First-principles data

formula; space group; theory; remark; result
Ca2Sb2O2Se3; C2/m; r2SCAN with spin–orbit coupling; The undoped crystal's own electrons and holes change the coefficient by 10 μV/K or more up to 10¹⁸ per cm³ at 600 K and up to 10¹⁹ at 900 K, and the second set's often at heavier doping and lower temperature too. Those values hang on the gap, and on giving electrons and holes the same relaxation time. r2SCAN usually makes a gap too narrow. HSE06 gives these bands a gap of 0.63 eV; "undoped carriers of each sign (300 K) 3.6e+15 per cm³; undoped carriers of each sign (600 K) 5.8e+17 per cm³; undoped carriers of each sign (900 K) 4.4e+18 per cm³"
Mo3Se4S2; P3m1; r2SCAN with spin–orbit coupling; The undoped crystal's own electrons and holes change the coefficient by 10 μV/K or more up to 10¹⁸ per cm³ at 600 K and up to 10¹⁹ at 900 K, and the second set's often at heavier doping and lower temperature too. Those values, of which some even have their sign reversed, hang on the gap, and on giving electrons and holes the same relaxation time. r2SCAN usually makes a gap too narrow. HSE06 gives these bands a gap of 0.83 eV; "undoped carriers of each sign (300 K) 1.1e+15 per cm³; undoped carriers of each sign (600 K) 5.2e+17 per cm³; undoped carriers of each sign (900 K) 5.4e+18 per cm³"
hexagonal titanium(IV) sulfide (TiS2); P6_3mc; r2SCAN with spin–orbit coupling; The undoped crystal's own electrons and holes change the coefficient by 10 μV/K or more up to 10¹⁸ per cm³ at 300 K, up to 10²⁰ at 600 K and up to 10²⁰ at 900 K, and the second set's often at heavier doping and lower temperature too. Those values hang on the gap, and on giving electrons and holes the same relaxation time. r2SCAN usually makes a gap too narrow. HSE06 gives these bands a gap of 0.68 eV; "undoped carriers of each sign (300 K) 8.8e+17 per cm³; undoped carriers of each sign (600 K) 2e+19 per cm³; undoped carriers of each sign (900 K) 8e+19 per cm³"
InS; R3m; r2SCAN with spin–orbit coupling; -; undoped carriers of each sign (900 K) 1.3e+16 per cm³